crystal; space group; functional; harmonic heat capacity at 298 K by a learned potential [J/(mol K)]
BaSrAu2Sb2; P-6m2; PET-MAD, harmonic, at constant volume, on a structure that the potential relaxed and DFT didn't; 147.0